First-principles data

Compound; Space group; Theory; Result
Li2Fe(HPO4)(PO4); P21; r2SCAN+U; "energy above the convex hull 0.0 meV per atom; volumetric mass density 3.08 g/cm³"
AcIn2PuTe4; P2/m; r2SCAN+rVV10; "energy above the convex hull 89 meV per atom; cohesive energy Ec 3.93 eV atom⁻¹; volumetric mass density 6.83 g/cm³; E_form (SOC) -1.053 eV atom⁻¹"